a-(Al2O3)0.667(GeO2)0.333
functional: r²SCAN+rVV10
remark: a learned potential made the glass
Cahill-Pohl lower limit to the thermal conductivity at 300 K: 1.3 W m-1 K-1
Cahill–Pohl κ_min(T → ∞): 1.7 W m-1 K-1
longitudinal sound speed cL: 7.34 km s⁻¹
shear wave speed: 3.93 km s⁻¹

a-Ge46Te14S40
functional: r²SCAN+rVV10
remark: a learned potential made the glass; its conductivities tend to be high
Cahill-Pohl lower limit to the thermal conductivity at 300 K: 0.40 W m-1 K-1
Cahill–Pohl κ_min(T → ∞): 0.41 W m-1 K-1
longitudinal sound speed cL: 3.03 km s⁻¹
shear wave speed: 1.69 km s⁻¹

a-Ge19Te12Se47S22
functional: r²SCAN+rVV10
remark: a learned potential made the glass; its conductivities tend to be high
Cahill-Pohl lower limit to the thermal conductivity at 300 K: 0.25 W m-1 K-1
Cahill–Pohl κ_min(T → ∞): 0.25 W m-1 K-1
longitudinal sound speed cL: 2.13 km s⁻¹
shear wave speed: 1.14 km s⁻¹

amorphous 43.8ZnO·31.2GeO2·20.8WO3·4.2In2O3
functional: r²SCAN+rVV10
remark: a learned potential made the glass
Cahill-Pohl lower limit to the thermal conductivity at 300 K: 0.76 W m-1 K-1
Cahill–Pohl κ_min(T → ∞): 0.81 W m-1 K-1
longitudinal sound speed cL: 3.96 km s⁻¹
shear wave speed: 2.14 km s⁻¹

amorphous Si56La30Ti14 oxide
functional: r²SCAN+rVV10
remark: a learned potential made the glass
Cahill-Pohl lower limit to the thermal conductivity at 300 K: 0.91 W m-1 K-1
Cahill–Pohl κ_min(T → ∞): 1.0 W m-1 K-1
longitudinal sound speed cL: 5.01 km s⁻¹
shear wave speed: 2.74 km s⁻¹

amorphous Sb30Ge17Te34Se19
functional: r²SCAN+rVV10
remark: a learned potential made the glass; its conductivities tend to be high
Cahill-Pohl lower limit to the thermal conductivity at 300 K: 0.26 W m-1 K-1
Cahill–Pohl κ_min(T → ∞): 0.27 W m-1 K-1
longitudinal sound speed cL: 2.33 km s⁻¹
shear wave speed: 1.26 km s⁻¹

amorphous 47.1Ta2O5·52.9SiO2
functional: r²SCAN+rVV10
remark: a learned potential made the glass
Cahill-Pohl lower limit to the thermal conductivity at 300 K: 0.74 W m-1 K-1
Cahill–Pohl κ_min(T → ∞): 0.79 W m-1 K-1
longitudinal sound speed cL: 3.96 km s⁻¹
shear wave speed: 2.30 km s⁻¹

amorphous Ta89Y11 oxide
functional: r²SCAN+rVV10
remark: a learned potential made the glass
Cahill-Pohl lower limit to the thermal conductivity at 300 K: 0.74 W m-1 K-1
Cahill–Pohl κ_min(T → ∞): 0.80 W m-1 K-1
longitudinal sound speed cL: 4.04 km s⁻¹
shear wave speed: 2.13 km s⁻¹

a-Si0.68Al0.26Ca0.06O0.813N0.665
functional: r²SCAN+rVV10
remark: a learned potential made the glass
Cahill-Pohl lower limit to the thermal conductivity at 300 K: 1.4 W m-1 K-1
Cahill–Pohl κ_min(T → ∞): 1.9 W m-1 K-1
longitudinal sound speed cL: 8.17 km s⁻¹
shear wave speed: 4.62 km s⁻¹

a-As37Te40Se23
functional: r²SCAN+rVV10
remark: a learned potential made the glass; its conductivities tend to be high
Cahill-Pohl lower limit to the thermal conductivity at 300 K: 0.25 W m-1 K-1
Cahill–Pohl κ_min(T → ∞): 0.25 W m-1 K-1
longitudinal sound speed cL: 2.18 km s⁻¹
shear wave speed: 1.15 km s⁻¹

amorphous 55In2O3·24.8WO3·20.2ZnO
functional: r²SCAN+rVV10
remark: a learned potential made the glass
Cahill-Pohl lower limit to the thermal conductivity at 300 K: 0.83 W m-1 K-1
Cahill–Pohl κ_min(T → ∞): 0.91 W m-1 K-1
longitudinal sound speed cL: 4.57 km s⁻¹
shear wave speed: 2.28 km s⁻¹

a-Si0.67La0.19Al0.14O1.117N0.479
functional: r²SCAN+rVV10
remark: a learned potential made the glass
Cahill-Pohl lower limit to the thermal conductivity at 300 K: 1.1 W m-1 K-1
Cahill–Pohl κ_min(T → ∞): 1.4 W m-1 K-1
longitudinal sound speed cL: 6.46 km s⁻¹
shear wave speed: 3.54 km s⁻¹